Calculated properties

With rev-vdW-DF2, we obtain for AgAuSiTe<sub>4</sub>Zn in I-4, #82 a heat of formation of 0.0 eV/atom. With r2SCAN meta-GGA, we obtain for MgRuSn in P4/nmm a heat of formation of -0.2 eV/atom.